Computed values

r²SCAN predicts that In3Mg3Sn2 [Pmmm] has an energy of formation of -0.06 eV per atom.

r2SCAN+rVV10 predicts that PdSe2TeY4 [P2/m] has an electrons per atom (filled shells, Te 5p) of 4.5, a band centre from the Fermi level (filled shells, Te 5p) of -4.32 eV, an electrons per atom (filled shells, Se 4p) of 4.6 and a band centre from the Fermi level (filled shells, Se 4p) of -4.81 eV.

r2SCANh gives BaSr23Sn4O32 [Cmmm] an energy of formation of -2.77 eV per atom.

r²SCAN gives Pd12Sn3Zr [P4/mmm] a states at the Fermi level per eV per atom of its element (Zr 4d) of 0.34, a states at the Fermi level per eV per atom of its element (Pd 4d) of 0.12, a states at the Fermi level per eV per atom of its element (Sn 5s) of 0.047 and a states at the Fermi level per eV per atom of its element (Sn 5p) of 0.33.

r²SCAN predicts that FPuS [P4/nmm] has a largest spin moment on one atom of 5.049 μB.

r2SCAN+U gives sarrabusite (Cl4CuO12Pb5Se4) a theoretical least direct gap of 1.86 eV and a theoretical band gap with spin-orbit coupling of 1.84 eV.

r²SCAN gives Ho3Ga5O12 (holmium gallium garnet) [Ia-3d] a nearest neighbours (Ga–O) of 1.84 Å and a nearest neighbours (Ho–O) of 2.33 Å.

r2SCAN shifted to the HSE06 gap predicts that CdCr4MnSe8 [F-43m] has a direct absorption at 589 nm of 8.0 per μm and an efficiency of an ideal solar cell 0.5 μm thick by direct absorption of 12.6 %.